Calculated properties

Compound	Symmetry	Theory	Result
TaNbMnRu	P4mm	DFT-r2SCAN	cell volume V (Z = 1) 59.76 Å³; volume per atom 14.94 Å³
Sc5MoN6	C2/m, #12	DFT-r2SCAN	unit cell volume 265.9 Å³; number of formula units Z 2